NiCaC2 (space group Amm2) by PBEsol => heat of formation -0.20 eV atom⁻¹
Ni2La2Ca (space group Cmmm) by r²SCAN => heat of formation -0.21 eV atom⁻¹
Al3Mg2Si2 (space group C2/m) by r²SCAN => heat of formation 0.05 eV atom⁻¹
TiMn2Co (space group F-43m) by r²SCAN => heat of formation -0.13 eV atom⁻¹
Ti2Zr2S7Se (space group Cm) by PBEsol => heat of formation -1.41 eV atom⁻¹
Li5Cd (space group P-62m) by RPA@r2SCAN (remark: doubtful: it includes the strain energy of another functional's geometry) => heat of formation -0.09 eV atom⁻¹
Sn4Hg3PbSe2Te6 (space group Pm) by PET-OMAD-S (machine-learned potential) => heat of formation -0.24 eV atom⁻¹
Ta3InSe6 (space group P63/mcm) by r2SCAN+rVV10 => heat of formation -0.86 eV atom⁻¹
Na2BaGeSSe3 (space group P1) by PET-OMAD-S (machine-learned potential) => heat of formation -1.12 eV atom⁻¹
C21H14BrFO2S (space group P-1) by r2SCAN+rVV10 => heat of formation -0.09 eV atom⁻¹
YLa7 (space group Fm-3m) by r²SCAN => heat of formation 0.02 eV atom⁻¹
Zr2Hf3Se7Te3 (space group P3m1) by rev-vdW-DF2 => heat of formation -1.20 eV atom⁻¹
Fe5ZrO3 (space group P31m) by PBEsol => heat of formation -0.78 eV atom⁻¹
PbSn5S2Se4 (space group C2/m) by SOGGA => heat of formation -0.46 eV atom⁻¹
Ni2MgTeO6 (space group P21/c) by r2SCAN+U => heat of formation -1.59 eV atom⁻¹
FePd7 (space group I4/mmm) by r²SCAN => heat of formation -0.11 eV atom⁻¹
Ga8CoLu2 (space group P4/mmm) by r²SCAN => heat of formation -0.46 eV atom⁻¹
PbNb2O6 (space group R3m), no spin by r2SCAN+rVV10 => heat of formation -2.58 eV atom⁻¹
Pd4Al3Ga (space group Im-3m) by r²SCAN => heat of formation -0.81 eV atom⁻¹
AlCu2Au (space group P4/mmm) by PET-OMAD-S (machine-learned potential) => heat of formation -0.24 eV atom⁻¹
NiAg2BaF6 (space group P21/c) by r2SCAN+U => heat of formation -2.35 eV atom⁻¹
CuNi5Sb2 (space group R-3m) by PBEsol => heat of formation -0.12 eV atom⁻¹
Au5AgPd6 (space group Cmmm) by r²SCAN => heat of formation -0.08 eV atom⁻¹
PtCu4Hf (space group F-43m) by PBEsol => heat of formation -0.41 eV atom⁻¹